Simulation summary

Q: What does r²SCAN give for ReRu₂B₅ (P6̄m2)?
A: The total magnetic moment is 0.00 μB/formula unit.

Q: What does r2SCAN+rVV10 give for OsCd₃In₈Sn₄As₁₆ (I4̄m2)?
A: The magnetic moment per formula unit is 0.00 μB.

Q: What does r²SCAN give for Ca2MgIrO6 (P21/c)?
A: The net magnetic moment is 0.00 μB/formula unit.

Task: estimate the HSEsol result for Ba₇CdAs₁₆S₃₂ (P1).
Answer: net moment per formula unit 0.00 μB

Q: What does r²SCAN give for pyrite-type silicon diphosphide (Pa3̄)?
A: The net moment per formula unit is 0.00 μB.

Task: estimate the r²SCAN result for BaHfCo₄Si₄ (P4/mmm).
Answer: net moment 0.00 μB/formula unit

Task: estimate the r²SCAN result for Y₂CoTi₂N₅ (P1̄).
Answer: magnetic moment 0.00 μB per formula unit

Task: estimate the HSE06 result for AlHTe (P3m1).
Answer: net magnetic moment 0.00 μB per formula unit